| Crystal | Symmetry | Case | Method | Result | experiment |
|---|---|---|---|---|---|
| CsLaS2 | P63/mmc | - | GGA-PBEsol | min. optical phonon freq. at Γ (imag. as negative) 36.61 cm⁻¹ | - |
| D019 Fe3Ga | - | -0.8% [0001] uniaxial strain | r²SCAN | min. optical phonon freq. at Γ (imag. as negative) 102.8 cm⁻¹ | - |
| CrCuTe4 | P2/m | -1.5% isotropic strain within the (100) plane | MACE-MPA-0 (machine-learned potential) | min. optical phonon freq. at Γ (imag. as negative) 47.28 cm⁻¹ | - |
| Hf2N2Se | P63/mmc | - | r²SCAN | min. optical phonon freq. at Γ (imag. as negative) 51.48 cm⁻¹; isotropic average of the lattice thermal conductivity tensor at room temperature 17.12 W/mK; lattice thermal conductivity κ⊥ (normal to c) at room temperature 21.15 W/mK; c-axis component of the lattice thermal conductivity tensor at room temperature 9.071 W/mK; isotopically pure lattice thermal conductivity κ_pure at room temperature, averaged over x, y and z 18.85 W/mK | - |
| CaMgAl | P4/nmm | at 2 GPa | HSE | min. optical phonon freq. at Γ (imag. as negative) 123.3 cm⁻¹ | - |
| KGdTe2 | R-3m | +0.8% uniaxial strain along [0001] | GGA-PBEsol | min. optical phonon freq. at Γ (imag. as negative) 86.68 cm⁻¹ | - |
| Ge2BiGaTe5 | Cm | using the Ge2BiSbTe5 cell parameters | MACE-MPA-0 (machine-learned potential) | min. optical phonon freq. at Γ (imag. as negative) -106.3 cm⁻¹ | - |
| two-layer pseudowollastonite (CaSiO3) | - | -1% isotropic strain within the (001) plane | r²SCAN | min. optical phonon freq. at Γ (imag. as negative) 84.16 cm⁻¹; average high-frequency dielectric constant 2.730; zero-frequency electronic refractive index (directional average) 1.652 | unstrained CaSiO3 (pseudowollastonite, C2/c): refractive index 1.611 (at 589 nm) |
| In4N2PAs | Pm | strained +2.25% in shear between [010] and [001] | PET-OMAD-S (machine-learned potential) | min. optical phonon freq. at Γ (imag. as negative) 41.42 cm⁻¹ | - |
| Mg4InNbO8 | F-43m | - | r²SCAN | min. optical phonon freq. at Γ (imag. as negative) 132.5 cm⁻¹; isotropic average of the lattice thermal conductivity tensor at room temperature 11.12 W/mK; isotopically pure lattice thermal conductivity κ_pure at room temperature, averaged over x, y and z 11.15 W/mK | - |
| GaAl2N3 | Imm2 | - | GGA-PBEsol | min. optical phonon freq. at Γ (imag. as negative) 211.2 cm⁻¹; isotropic average of the lattice thermal conductivity tensor at room temperature 105.2 W/mK; isotopically pure lattice thermal conductivity κ_pure at room temperature, averaged over x, y and z 110.0 W/mK | - |
| TeP2O6F2 | P-3 | -1% isotropic strain within the (0001) plane | HSE06+D3 | min. optical phonon freq. at Γ (imag. as negative) -25.34 cm⁻¹ | - |
| Ag2RuBr6 | R-3 | - | rev-vdW-DF2 | min. optical phonon freq. at Γ (imag. as negative) 30.03 cm⁻¹ | - |
| Bi2S2Se | R-3m | +1.6% uniaxial strain along [1-100] | r²SCAN+D3(BJ) | min. optical phonon freq. at Γ (imag. as negative) 41.46 cm⁻¹ | - |
| BaSrAs2 | P-6m2 | - | PET-OMAD-S (machine-learned potential) | min. optical phonon freq. at Γ (imag. as negative) 92.60 cm⁻¹ | - |
| Zr2S3Te | Pmn21 | - | r²SCAN+rVV10 | min. optical phonon freq. at Γ (imag. as negative) 16.19 cm⁻¹ | - |
| RuB | P63/mmc | - | PET-OMat-S (machine-learned potential) | min. optical phonon freq. at Γ (imag. as negative) 155.5 cm⁻¹ | - |
| GePb2C2Sn | P3m1 | - | GGA-PBEsol | min. optical phonon freq. at Γ (imag. as negative) 30.68 cm⁻¹ | - |
| Na2Li2BaP2 | R-3m | - | HSE | min. optical phonon freq. at Γ (imag. as negative) 82.47 cm⁻¹ | - |
| SnC5Si2 | Amm2 | - | GGA-PBEsol | min. optical phonon freq. at Γ (imag. as negative) 65.57 cm⁻¹ | - |
| La2FeNiO6 | R-3 | - | GGA-PBEsol | min. optical phonon freq. at Γ (imag. as negative) 30.57 cm⁻¹ | - |
| W3Mo2C5 | P-6m2 | - | GGA-PBEsol | min. optical phonon freq. at Γ (imag. as negative) 100.8 cm⁻¹; e-ph resistivity at room temperature (I ∥ ab) 8.878 μΩ·cm; c-axis electron-phonon resistivity at room temperature 12.24 μΩ·cm; electron-phonon coupling constant λ 0.158; electron MFP at room temperature 23.92 nm | - |
| IrPt2Cu | Pmmm | - | r²SCAN | min. optical phonon freq. at Γ (imag. as negative) 97.05 cm⁻¹ | - |
| YCo2SiSb | I4mm | - | r²SCAN | min. optical phonon freq. at Γ (imag. as negative) 132.0 cm⁻¹ | - |
| cubic BaSi2 | - | +1.2% isotropic strain within the (001) plane | PET-OMat-S (machine-learned potential) | min. optical phonon freq. at Γ (imag. as negative) 52.97 cm⁻¹ | - |
| Sc5NbRu8In2 | P2/m | - | MACE-MPA-0 (machine-learned potential) | min. optical phonon freq. at Γ (imag. as negative) 96.92 cm⁻¹ | - |
| SnZrCl6 | R-3 | +1.6% uniaxial strain along [0001] | LDA | min. optical phonon freq. at Γ (imag. as negative) 52.61 cm⁻¹ | - |
| stannite Cu2HgSiTe4 | - | uniaxial ε_[100] = +1.6%, ε⊥ = 0 | r²SCAN | min. optical phonon freq. at Γ (imag. as negative) 36.48 cm⁻¹ | - |
| SrNiRuGe2 | I-4m2 | -3% biaxial strain in the (001) plane | MACE-MPA-0 (machine-learned potential) | min. optical phonon freq. at Γ (imag. as negative) 110.3 cm⁻¹ | - |
| In2GaAlSe4 | C2 | - | r²SCAN | min. optical phonon freq. at Γ (imag. as negative) 23.77 cm⁻¹ | - |
| In3AlNSb3 | Amm2 | strained +4.5% in shear between [010] and [001] | GGA-PBEsol | min. optical phonon freq. at Γ (imag. as negative) 32.58 cm⁻¹ | - |
| BeCdSn2Bi4 | I-4 | - | GGA-PBEsol | min. optical phonon freq. at Γ (imag. as negative) 26.75 cm⁻¹ | - |